First-principles data

We ran PBEsol on tetragonal Ca2Ba2As2O (space group I4/mmm) and found that its average electron effective mass is 0.14 m_0.

We ran PBEsol+U on Na substituting for Cu in 2H-CuAlO2 (space group P63/mmc) (12.5% Na) and found that its calculated widest DOS gap near the Fermi level EF is 2.216 eV and its calculated energy gap between occupied and unoccupied states is 2.216 eV.

When triclinic ScPSe3S (space group P-1) is calculated with r2SCAN+rVV10, the compression modulus is 23 GPa.

We ran r2SCAN with HSE06 band edges on N on O's site in Sr3MgPtO6 (space group R-3c) (in the growth that favours it most) and found that its energy of formation for net charge 0 with the electron chemical potential at the VBM is 3.69 eV and its energy of formation for net charge -1 with the electron chemical potential at the VBM is 5.81 eV.

When the Si(100)–CaSi interface, with segregated Hf is calculated with r²SCAN, the interface energy per unit area is 0.42 J/m².

When orthorhombic Zr4AuGa3 intermetallic (space group Pmm2) is calculated with r²SCAN, the elastic constant C44 is 63.1 GPa, the elastic constant C55 is 58.7 GPa and the elastic constant C66 is 121 GPa.

When CaAgP(10-10) covered by Pt(111) is calculated with r2SCAN+rVV10 with HSE06 band edges (remark: this method failed a lab check: a barrier's change between two metals on one substrate), the n-type Schottky barrier is 0.0397 eV and the p-type Schottky barrier is 0.102 eV.

We ran PET-OMat-S (machine-learned potential) on tetragonal W3MoCu2Al10 intermetallic (space group P4/mmm) (-0.5% biaxial strain in the (001) plane) and found that its volume per atom is 14.7 Å3/atom.

When AgGaTe2 (space group P-4m2) is calculated with r2SCAN+rVV10, the rigidity modulus is 16.2 GPa, the Young's modulus is 43.7 GPa, the negative ratio of transverse to axial strain is 0.35, the calculated density is 5.95 g/cc, the bulk modulus B is 49.0 GPa and the A^U is 0.80. Experiment gives AgGaTe2 (chalcopyrite, I-42d) a density of 6.05 g/cm³ (X-ray) and a bulk modulus of 35.7 GPa.

We ran r2SCAN+D3(BJ) on hexagonal NbS2 (niobium sulfide) (space group P-6m2) and found that its density of states within about 0.2 eV of the Fermi energy is 0.875 states/eV per atom and its avg. Fermi velocity vF is 2.357 10⁵ m/s.

We ran WC on AlGaSSe2 (space group Cc) (remark: doubtful: it includes the strain energy of another functional's geometry) and found that its energy of mixing ΔE_mix (reference states: Ga2SSe2 and Al2SSe2, both in space group Imm2) is 2.899 meV atom⁻¹.

When orthorhombic YLaSi2 (yttrium lanthanum silicide) (space group Pmc21) is calculated with r2SCAN+SOC, the volume per atom is 23.9 Å3/atom.

When Cs2TcF6 (space group P-3m1) is calculated with r2SCAN shifted to the HSE06 gap, the long-wavelength refractive index is 1.57, the ε∞ is 2.46, the index of refraction at 589 nm is 1.58, the long-wavelength refractive-index anisotropy is 0.019, the Δn at 589 nm is 0.020 and the νd is 64.

When p-type transport in orthorhombic Sr2Sn intermetallic (space group Pnma) is calculated with HSE06 + spin-orbit coupling, the maximum PF/τ at 300 K is 4.7 ×10¹⁰ W/(m K² s), the maximum PF/τ at 600 K is 10 ×10¹⁰ W/(m K² s) and the maximum PF/τ at 900 K is 13 ×10¹⁰ W/(m K² s).

We ran r²SCAN on orthorhombic La4YSc intermetallic (space group Cmmm) and found that its B/G is 1.50, its longitudinal acoustic velocity is 3.14 km/s, its transverse sound velocity is 1.86 km/s, its average sound velocity is 2.06 km/s, its ΘD is 188 K and its minimum lattice thermal conductivity is 0.36 W/(m·K).

When SrCaNF (space group R3m) is calculated with r²SCAN, the rigidity modulus is 38.3 GPa, the Young's modulus is 96.2 GPa, the negative ratio of transverse to axial strain is 0.26, the calculated density is 3.91 g/cc, the bulk modulus B is 64.9 GPa and the A^U is 0.47.

When Ti3IrCo2 (space group P-3m1) is calculated with PBEsol, the density of states within about 0.4 eV of the Fermi energy is 1.006 states/eV per atom, the spin polarization near EF is 9.92 % and the largest on-site spin moment is 1.152 Bohr magnetons.

We ran PBEsol on trigonal Ti4V2C3 (titanium vanadium carbide) (space group P31m) and found that its volume per atom is 12.0 Å3/atom.

We ran r²SCAN on BeZnSn2As4 (space group I-4) and found that its Be-site Vzz is -0.026 ×10²¹ V/m², its asymmetry parameter η of the Be EFG tensor is 0.00, its magnitude of CQ(Be) is 0.033 MHz, its maximum beryllium nuclear quadrupole resonance (NQR) frequency is 0.017 MHz, its Zn-site Vzz is -0.95 ×10²¹ V/m² and its asymmetry parameter η of the Zn EFG tensor is 0.00.

When an antimony-on-tellurium substitution in trigonal SrGeTeO6 (space group P312) is calculated with r2SCAN with HSE06 band edges (remark: further charges may be stable), the ε(0/-) − Ev is 1.90 eV and the Ec − ε(0/-) is 3.23 eV.

We ran HSE06 on hexagonal Ti3PbC2 (titanium lead carbide) (space group P63/mmc) and found that its calculated band gap is 0.00 eV.

We ran HSE06 on monoclinic Pb2PO4I (space group P21/c) and found that its calculated band gap is 3.76 eV.

We ran r2SCAN+rVV10 shifted to the HSE06 gap on triclinic C12H8BrClN2O4 (space group P-1) and found that its long-wavelength refractive index is 1.82, its ε∞ is 3.30, its index of refraction at 589 nm is 1.88, its long-wavelength refractive-index anisotropy is 0.493, its Δn at 589 nm is 0.557 and its νd is 17.

We ran MACE-MPA-0 (machine-learned potential) on cubic TaRuFeIn intermetallic (space group F-43m) (on the lattice of TaRuFeAl) and found that its compression modulus is 357 GPa.